Simulation summary

Crystal  Space group  Method  r2SCAN plasma frequency [eV]  r2SCAN square-wire resistivity ρ (w = 8 nm, T = 300 K) [μΩ cm]  r2SCAN electron-phonon resistivity at 77 K in the Ziman approximation [μΩ cm]  τ_Drude (300 K, r2SCAN) [fs]  r2SCAN relative temperature coefficient of the electron-phonon resistivity, d(ln ρ)/dT, at 300 K [% per K]  Maximum-to-minimum directional resistivity ratio
MgCu₂Ge  P6₃/mmc  r2SCAN meta-GGA  5.66  26.9  3.22  8.7  0.354  1.88